Computed values

Within DFT-r2SCAN, Fe₇Co₄Ga (P1̄) is found to have an average vacancy-set energy of 1.43 eV.

Within r2SCAN+rVV10, Ca(NH₃)₂Br₂ (C2/m) is found to have an average Bader volume of Ca of 13.3 Å3, an average Bader volume of N of 19.4 Å3, an average Bader volume of H of 4.2 Å3 and an average Bader volume of Br of 43.2 Å3.